When ScTc (Pm-3m) is calculated with a learned potential, harmonic, on a structure that the potential relaxed and DFT didn't, the upper edge divided by lower edge of the lowest-frequency gap in the phonon spectrum computed with a machine-learning force field (1 without a gap) is 1, the zero-point vibrational energy (ZPVE) from a machine-learning interatomic potential is 28.5 meV per atom and the MLIP vibrational entropy S_vib at 298 K is 74.4 J/(mol K).
We ran a learned potential, harmonic, on a structure that the potential relaxed and DFT didn't on pyrite-type platinic oxide (PtO2) and found that its upper edge divided by lower edge of the lowest-frequency gap in the phonon spectrum computed with a machine-learning force field (1 without a gap) is 1.71, its zero-point vibrational energy (ZPVE) from a machine-learning interatomic potential is 81.2 meV per atom and its MLIP vibrational entropy S_vib at 298 K is 49.2 J/(mol K).
We ran a learned potential, harmonic, on a structure that the potential relaxed and DFT didn't on cubic Gd1 H8 Ti3 (Pm-3m) (element: H) and found that its upper edge divided by lower edge of the lowest-frequency gap in the phonon spectrum computed with a machine-learning force field (1 without a gap) is 1.08, its zero-point vibrational energy (ZPVE) from a machine-learning interatomic potential is 159.5 meV per atom, its MLIP vibrational entropy S_vib at 298 K is 125 J/(mol K), its MLIP-predicted mean hydrogen phonon frequency is 1187 cm-1 and its rms displacement of H along one axis at 298 K from a machine-learned potential is 0.131 angstrom.
We ran a learned potential, harmonic, on a structure that the potential relaxed and DFT didn't on orthorhombic Al1 Pt2 Sr2 (Immm) and found that its upper edge divided by lower edge of the lowest-frequency gap in the phonon spectrum computed with a machine-learning force field (1 without a gap) is 1.12, its zero-point vibrational energy (ZPVE) from a machine-learning interatomic potential is 24.5 meV per atom and its MLIP vibrational entropy S_vib at 298 K is 200.5 J/(mol K).
When tetragonal B4 Er1 Pd1 (I4/mmm) is calculated with a learned potential, harmonic, on a structure that the potential relaxed and DFT didn't, the upper edge divided by lower edge of the lowest-frequency gap in the phonon spectrum computed with a machine-learning force field (1 without a gap) is 1.06, the zero-point vibrational energy (ZPVE) from a machine-learning interatomic potential is 83.8 meV per atom and the MLIP vibrational entropy S_vib at 298 K is 106.8 J/(mol K).
We ran PET-OMAD, harmonic (on a structure that the potential relaxed and DFT didn't) on Ag2BaTe2 (I4/mmm) (element: Ag) and found that its upper edge divided by lower edge of the lowest-frequency gap in the phonon spectrum computed with a machine-learning force field (1 without a gap) is 1, its zero-point vibrational energy (ZPVE) from a machine-learning interatomic potential is 14.7 meV per atom, its MLIP vibrational entropy S_vib at 298 K is 259.5 J/(mol K), its harmonic vibrational heat capacity at T = 298 K using a machine-learning force field (MLFF) is 123.0 J/(mol K), its MLIP-predicted mean silver phonon frequency is 73 cm-1 and its rms displacement of Ag along one axis at 298 K from a machine-learned potential is 0.154 angstrom.
When hexagonal Ba1 Hg1 O2 (P6_3/mmc) is calculated with PET-MAD, harmonic (on a structure that the potential relaxed and DFT didn't), the upper edge divided by lower edge of the lowest-frequency gap in the phonon spectrum computed with a machine-learning force field (1 without a gap) is 1.08, the zero-point vibrational energy (ZPVE) from a machine-learning interatomic potential is 43.5 meV per atom, the MLIP vibrational entropy S_vib at 298 K is 133.6 J/(mol K) and the harmonic vibrational heat capacity at T = 298 K using a machine-learning force field (MLFF) is 86.4 J/(mol K).
We ran a learned potential, harmonic, on a structure that the potential relaxed and DFT didn't on NaZnPO4 (Cmcm) and found that its upper edge divided by lower edge of the lowest-frequency gap in the phonon spectrum computed with a machine-learning force field (1 without a gap) is 1.02, its zero-point vibrational energy (ZPVE) from a machine-learning interatomic potential is 83.3 meV per atom and its MLIP vibrational entropy S_vib at 298 K is 128.1 J/(mol K).